Q: What does r2SCAN give for δ′-NbN in P63/mmc (at 300 K)?
A: The frequency at which the normalised accumulated lattice thermal conductivity reaches 50% is 182 cm-1 and the frequency at which the normalised accumulated lattice thermal conductivity reaches 90% is 234 cm-1.

Q: What does r2SCAN give for Ta₃Sn in Pm-3n, cubic (absolute temperature 600 K)?
A: The frequency at which the normalised accumulated lattice thermal conductivity reaches 50% is 66 cm-1 and the frequency at which the normalised accumulated lattice thermal conductivity reaches 90% is 142 cm-1.

Q: What does r2SCAN give for Ca6HfS8 in Fm-3m (at 600 K)?
A: The frequency at which the normalised accumulated lattice thermal conductivity reaches 50% is 59 cm-1 and the frequency at which the normalised accumulated lattice thermal conductivity reaches 90% is 180 cm-1.

Q: What does r²SCAN+U give for MgNi2O3 in P-3m1 (at 600 K)?
A: The frequency at which the normalised accumulated lattice thermal conductivity reaches 50% is 114 cm-1 and the frequency at which the normalised accumulated lattice thermal conductivity reaches 90% is 328 cm-1.

Task: estimate the r2SCAN result for NaErO₂ in C2/c, monoclinic (absolute temperature 300 K).
Answer: frequency at which the normalised accumulated lattice thermal conductivity reaches 50% 60 cm-1 and frequency at which the normalised accumulated lattice thermal conductivity reaches 90% 167 cm-1

Q: What does r2SCAN give for ZrGe in Pnma (at 600 K)?
A: The frequency at which the normalised accumulated lattice thermal conductivity reaches 50% is 104 cm-1 and the frequency at which the normalised accumulated lattice thermal conductivity reaches 90% is 188 cm-1.

Q: What does r²SCAN+U give for GeV₂O₆ in P-1, triclinic (absolute temperature 600 K)?
A: The frequency at which the normalised accumulated lattice thermal conductivity reaches 50% is 103 cm-1 and the frequency at which the normalised accumulated lattice thermal conductivity reaches 90% is 328 cm-1.

Task: estimate the r2SCAN result for FeAl₂ in Fddd, orthorhombic (absolute temperature 600 K).
Answer: frequency at which the normalised accumulated lattice thermal conductivity reaches 50% 136 cm-1 and frequency at which the normalised accumulated lattice thermal conductivity reaches 90% 304 cm-1

Q: What does r2SCAN give for Sr2Cu2S3 in C2/m (at 300 K)?
A: The frequency at which the normalised accumulated lattice thermal conductivity reaches 50% is 46 cm-1 and the frequency at which the normalised accumulated lattice thermal conductivity reaches 90% is 100 cm-1.

Task: estimate the r2SCAN result for BaRuIrO6 in P312 (at 600 K).
Answer: frequency at which the normalised accumulated lattice thermal conductivity reaches 50% 61 cm-1 and frequency at which the normalised accumulated lattice thermal conductivity reaches 90% 264 cm-1

Task: estimate the r2SCAN result for B-type lutetia (absolute temperature 600 K).
Answer: frequency at which the normalised accumulated lattice thermal conductivity reaches 50% 53 cm-1 and frequency at which the normalised accumulated lattice thermal conductivity reaches 90% 185 cm-1

Q: What does r²SCAN+U give for Ba₃Mn₂ScO₉ in P6₃/mmc, hexagonal (absolute temperature 300 K)?
A: The frequency at which the normalised accumulated lattice thermal conductivity reaches 50% is 55 cm-1 and the frequency at which the normalised accumulated lattice thermal conductivity reaches 90% is 184 cm-1.

Q: What does r²SCAN+rVV10 give for ZnBeTe2 in P-4m2 (at 600 K)?
A: The frequency at which the normalised accumulated lattice thermal conductivity reaches 50% is 48 cm-1 and the frequency at which the normalised accumulated lattice thermal conductivity reaches 90% is 94 cm-1.

Q: What does r2SCAN give for RuTeSe in P2₁3, cubic (absolute temperature 600 K)?
A: The frequency at which the normalised accumulated lattice thermal conductivity reaches 50% is 75 cm-1 and the frequency at which the normalised accumulated lattice thermal conductivity reaches 90% is 165 cm-1.

Task: estimate the r²SCAN+rVV10 result for TlTmS₂ in R-3m, rhombohedral (absolute temperature 300 K).
Answer: frequency at which the normalised accumulated lattice thermal conductivity reaches 50% 66 cm-1 and frequency at which the normalised accumulated lattice thermal conductivity reaches 90% 130 cm-1

Q: What does r2SCAN give for Ti₄GeSi₇ in I2₁2₁2₁, orthorhombic (absolute temperature 600 K)?
A: The frequency at which the normalised accumulated lattice thermal conductivity reaches 50% is 83 cm-1 and the frequency at which the normalised accumulated lattice thermal conductivity reaches 90% is 223 cm-1.

Q: What does r²SCAN+U+rVV10 give for titanium oxybromide (TiOBr) in Pmmn, orthorhombic (absolute temperature 600 K)?
A: The frequency at which the normalised accumulated lattice thermal conductivity reaches 50% is 87 cm-1 and the frequency at which the normalised accumulated lattice thermal conductivity reaches 90% is 492 cm-1.

Task: estimate the r²SCAN+rVV10 result for HgCdTe₂ in Pmn2₁, orthorhombic (absolute temperature 300 K).
Answer: frequency at which the normalised accumulated lattice thermal conductivity reaches 50% 29 cm-1 and frequency at which the normalised accumulated lattice thermal conductivity reaches 90% 73 cm-1

Q: What does r2SCAN give for Ba₂Ta₂TeO₁₀ in Pbca, orthorhombic (absolute temperature 300 K)?
A: The frequency at which the normalised accumulated lattice thermal conductivity reaches 50% is 43 cm-1 and the frequency at which the normalised accumulated lattice thermal conductivity reaches 90% is 136 cm-1.

Task: estimate the r²SCAN+rVV10 result for 2H-MoSeS in P63mc (at 600 K).
Answer: frequency at which the normalised accumulated lattice thermal conductivity reaches 50% 86 cm-1 and frequency at which the normalised accumulated lattice thermal conductivity reaches 90% 145 cm-1

Q: What does r2SCAN give for GaCr₄Se₈ in F-43m, cubic (absolute temperature 300 K)?
A: The frequency at which the normalised accumulated lattice thermal conductivity reaches 50% is 40 cm-1 and the frequency at which the normalised accumulated lattice thermal conductivity reaches 90% is 87 cm-1.

Q: What does r²SCAN+rVV10 give for Zn₂In₂S₅ in P6₃mc, hexagonal (absolute temperature 300 K)?
A: The frequency at which the normalised accumulated lattice thermal conductivity reaches 50% is 44 cm-1 and the frequency at which the normalised accumulated lattice thermal conductivity reaches 90% is 104 cm-1.

Q: What does r2SCAN give for BaCaFeN₂ in C2/m, monoclinic (absolute temperature 600 K)?
A: The frequency at which the normalised accumulated lattice thermal conductivity reaches 50% is 44 cm-1 and the frequency at which the normalised accumulated lattice thermal conductivity reaches 90% is 103 cm-1.

Task: estimate the r2SCAN result for scheelite-type barium tungstate (absolute temperature 300 K).
Answer: frequency at which the normalised accumulated lattice thermal conductivity reaches 50% 42 cm-1 and frequency at which the normalised accumulated lattice thermal conductivity reaches 90% 143 cm-1